| compound | symmetry | theory | result |
|---|---|---|---|
| Hf2PdPt9 | P4/mmm | DFT-r2SCAN | states at the Fermi level 0.80 per eV per atom |
| Ce4Y2O11 | P-4m2 | r²SCAN shifted to the HSE06 gap | onset of direct absorption at 1 per μm 3.62 eV; theoretical onset above band gap 0.13 eV; onset of direct absorption at 10 per μm 3.78 eV; direct absorption at 589 nm 0.00 per μm; efficiency of an ideal solar cell 0.5 μm thick by direct absorption 0.8 % |
| CdInAlGeN4 | Pc | r²SCAN+rVV10 | net moment 0.0 μB/atom |
| NbFe2Ru | F-43m | DFT-r2SCAN | log moment slope with log volume 1.00; hydrostatic bulk modulus 208 GPa |